First-principles data

BeSeO3 (space group Pbca) / r2SCAN / electron effective mass: 2.70 m_e